DFT results

DFT-r2SCAN gives triclinic Ag2CdZn3Ga2S8 (P1) (T = 300 K) a frequency ω at which the normalized cumulative κ_L of 100 nm grains reaches 50% of 38 cm⁻¹ and a frequency ω at which the normalized cumulative κ_L of 100 nm grains reaches 90% of 122 cm⁻¹.
DFT-r2SCAN gives tetragonal MgCuZn (P-4m2) an unscreened free-carrier plasma energy ħω_p of 5.57 eV, a minimum principal-axis bare plasma energy ħω_p,min of 5.38 eV, a lowest plasmon frequency of 11.97 eV, a −Re(ε)/Im(ε) at a wavelength of 633 nm of 1.1, an absorptance averaged over the solar spectrum in the opaque limit of 24 % and a fraction of daylight transmitted by a 10-nm-thick film of 24 %.